Computed values

| Crystal | Symmetry | Case | Functional | Remark | Result |
|---|---|---|---|---|---|
| AuPdLaCa | Amm2 | - | DFT (r2SCAN) | - | principal EFG component V_zz at the Pd site 7.74 ×10²¹ V/m²; palladium electric field gradient (EFG) asymmetry parameter 0.99; magnitude of the Pd quadrupole coupling constant 123 MHz; highest Pd NQR frequency 32.7 MHz |
| Ti2ZrMg3N6 | C2/m | - | hybrid DFT (HSE06) | - | ρ_calc 4.638 g/cm³; nearest-neighbor distance averaged over all atoms 2.118 Å; a 5.318 Å; lattice parameter b 9.219 Å; lattice parameter c 5.325 Å; conventional-cell β 109.4 degrees |
| SnCo4Mn3 | I4/mmm | - | DFT (r2SCAN) | - | average energy of a set of vacancies 1.38 eV |
| CaMgSnAs2 | Cmc21 | - | r2SCAN+rVV10 | - | elastic constant C44 17.4 GPa; elastic constant C55 23.4 GPa; elastic constant C66 37.1 GPa |
| In5Ag12Sr2 | R-3m | - | DFT (r2SCAN) | - | real part ε_1 of the complex permittivity for 633 nm light -19; imaginary relative permittivity (2nk) at 633 nm 12 |
| As2SeS2 | P2_1/c | - | r2SCAN+rVV10 | - | effective hole mass for density of states calculations 1.1 m_e; hole effective density of states (Nv) at 300 K 2.7e+19 cm⁻³; energy separation ΔE to the next valence band 0.14 eV |
| PtK5O2Te | P4/mmm | - | r2SCAN+rVV10 | - | ΔE_hull 0.0 meV per atom; energy of cohesion 3.29 eV per atom; ρ_calc 3.52 g/cm³; E_form (SOC) -1.181 eV per atom |
| Ta3S4 | P-3m1 | (0001) face | DFT (r2SCAN) | - | specific surface energy 0.05 J/m^2 |
| sodium hexachlororhodate(III) (Na3RhCl6) | P-31c | mobile holes (h⁺) | r2SCAN + SOC | The holes are so heavy that they may hop rather than move in bands, which the calculation assumes | peak relaxation-time-normalized power factor at 300 K 3.8 ×10¹⁰ W/(m K² s); peak relaxation-time-normalized power factor at 600 K 3.2 ×10¹⁰ W/(m K² s); peak relaxation-time-normalized power factor at 900 K 3.3 ×10¹⁰ W/(m K² s) |
| Ta4FeTe4 | Pbam | - | r2SCAN+rVV10 | - | average Fe Bader charge -1.02 e; average Ta Bader charge 1.01 e; average Te Bader charge -0.75 e |
| UNaI4Br2 | C2 | - | r2SCAN+U | - | distance between the nearest uranium and bromine atoms 2.70 Å; distance between the nearest uranium and iodine atoms 2.93 Å; distance between the nearest sodium and bromine atoms 3.04 Å |
| NpScK2Se4 | P2/m | - | r2SCAN+rVV10 | - | calculated bandgap 0.39 eV |
| Al2BiLaO6 | Imm2 | - | DFT (r2SCAN) | - | NLO coefficient d_powder 5.01 pm/V; max. d_SHG (all polarizations parallel) 8.75 pm/V; Miller δ 0.081 pm/V |
| Pu3TlRb3Se8 | R-3m | - | r2SCAN+rVV10 | - | absolute value of the spin moment μ_S at the Pu site (SOC included) 4.36 Bohr magnetons; total spin moment M_spin with spin–orbit coupling (SOC) 13.34 μB per formula unit |
| AgPd3Mg2 | Cmmm | - | DFT (r2SCAN) | - | plasma frequency 6.10 eV; Fermi velocity v_F (rms) 9.75 ×10⁵ m/s; product of electrical resistivity ρ and carrier mean free path λ 13.8 ×10⁻¹⁶ Ω m²; lowest Drude plasma frequency 5.63 eV; ω_p,max 6.83 eV; figure of merit ρλ along the optimal transport axis 11.5 ×10⁻¹⁶ Ω m² |
| Al10N8AsP | C222 | - | PET-MAD-S 1.6 (machine-learned potential) | - | B_0 161 GPa |
| Co (0001)/LaScO3 (001) interface | - | - | r2SCAN+rVV10 | this method failed a lab check: a work of adhesion's change between two substrates | work of interfacial separation per unit area 1.51 J/m^2; work of adhesion (lesser of the work of separation and twice the metal surface energy) 1.51 J/m^2; Young–Dupré contact angle 114 degrees |
| RbCs3Cl4 | Cmmm | - | r2SCAN+rVV10 | - | conduction-band effective mass along c 0.42 m_e; electron effective mass along b 0.43 m_e; conduction-band effective mass along a 0.43 m_e |
| C10H15NO3 | P21 | - | hybrid DFT (HSE06) | - | calculated bandgap 6.17 eV |
| InBiBa2Se5 | Cmc2_1 | at 300 K | r2SCAN+rVV10 | - | cubic anharmonic force as a percentage of the harmonic force at classical thermal displacements 22; percentage contribution of four-phonon processes to the scattering of heat-carrying phonons 8; tunnelling contribution as a percentage of thermal conductivity 11 |
| PtY2S | R-3m | - | DFT (r2SCAN) | - | ΔE_hull 83 meV per atom; energy of cohesion 5.94 eV per atom; ρ_calc 7.30 g/cm³; E_form (SOC) -1.713 eV per atom |
| Na2CdUBr8 | P2/m | - | r2SCAN+U | - | absolute value of the spin moment μ_S at the U site (SOC included) 1.84 Bohr magnetons; total spin moment M_spin with spin–orbit coupling (SOC) 1.90 μB per formula unit |
| TlBO2 | R-3c | - | DFT (r2SCAN) | - | largest {hkl} Wulff area fraction 86 %; degree of flatness of the equilibrium particle shape 2.3; elongation of the equilibrium crystal habit 1; formation energy of a 5 nm nanoparticle -1.910 eV per atom |
| Ti2V2GeSi | P4mm | (101) surface, ending in half a plane of Ti over Ti and V | DFT (r2SCAN) | - | work function 3.41 eV |
| TiICl3 | P2_1/m | - | hybrid DFT (HSE06) | - | calculated bandgap 2.79 eV |
| ZrGe2O6 | C2/c | mobile holes (h⁺) | HSE06 + SOC | - | thermopower S with 1e+18 carriers/cm³ at 600 K 785 μV/K; thermopower S with 1e+19 carriers/cm³ at 600 K 587 μV/K; thermopower S with 1e+20 carriers/cm³ at 600 K 389 μV/K; thermopower S with 1e+21 carriers/cm³ at 600 K 196 μV/K |
| GaRhLa | P4/nmm | (100) face, 4.3 Å film | WC | - | DOS near E_F (about ±0.2 eV) 0.990 states/eV per atom |
| AuIrS2 | P63/mmc | - | DFT (r2SCAN) | - | B/G 3.21; speed of sound (longitudinal) 4.33 km s⁻¹; speed of sound (transverse waves) 2.03 km s⁻¹; average sound velocity 2.29 km s⁻¹; θ_Debye 254 K; minimum phonon thermal conductivity 0.65 W/m-K |
| GaAu5Ag6 | Immm | - | DFT (r2SCAN) | - | Ag 4d PDOS at E_F (states/eV/Ag atom) 0.048; Au 5d PDOS at E_F (states/eV/Au atom) 0.081; Ga 4s PDOS at E_F (states/eV/Ga atom) 0.15; Ga 4p PDOS at E_F (states/eV/Ga atom) 0.50 |
| YBiP2O8 | I-4m2 | missing O atom (v_O), site 8i at 0.32 0 0.1, in the growth that favours it most | r2SCAN with HSE06 band edges | further charges may be stable | E_f(q = +2, E_F = E_VBM) -3.48 eV; E_f(q = +1, E_F = E_VBM) -0.23 eV; E_f(q = 0, E_F = E_VBM) 1.95 eV; E_f(q = -1, E_F = E_VBM) 6.95 eV; E_f(q = -2, E_F = E_VBM) 12.34 eV |
| GaPd3Ba2 | Pmm2 | - | DFT (PBEsol) | - | DOS near E_F (about ±0.2 eV) 0.467 states/eV per atom; Hill-averaged shear modulus G_H 18.84 GPa; polycrystalline Young's modulus (Hill) 50.95 GPa; Poisson's ratio (Hill) 0.352; aggregate compressional wave velocity V_P 3.372 km s⁻¹; aggregate shear-wave velocity V_S 1.612 km s⁻¹ |
| PrEuTiO4 | P-1 | - | r2SCAN+U | - | ΔE_f -3.33 eV per atom |